Simulation summary

| Crystal | Symmetry | Method | Formation energy from the elements [eV per atom] |
|---|---|---|---|
| Ba$_2$SrZn | P4mm | PBEsol | -0.06 |
| HfZr2P | P42/n | r2SCAN | -0.90 |